Crystal  Functional  Remark  Seebeck coefficient α (T = 300 K) [μV/K]
nickel-silicon glass (64 at.% Ni and 36 at.% Si)  r2SCAN meta-GGA  a learned potential made the glass; some cells are partly ordered; not converged  3.1
amorphous Ni65Ti35  r2SCAN meta-GGA  a learned potential made the glass; some cells are partly ordered; not converged  4.1
amorphous Ti70Ca24W6  r2SCAN meta-GGA  a learned potential made the glass; the alloy has partly unmixed; not converged  1.9